MgNiO3 [C2/m] was studied in r2SCAN+rVV10, where its net magnetic moment equals 0.00 μB/formula unit. CdI2-type TiCl2 [P-3m1, #164] was studied in HSE06+D3 (remark: it relaxed far from the starting structure; in its own antiferromagnetic order), where its net magnetic moment equals 0.00 μB/formula unit. Within r2SCAN meta-GGA, orthorhombic CaCu2O3 [Pmmn, #59] is found to have a net magnetic moment of 0.00 μB/formula unit. Within r2SCAN meta-GGA, triclinic Be4HgPo3Te2 [P1, #1] is found to have a net magnetic moment of 0.00 μB/formula unit.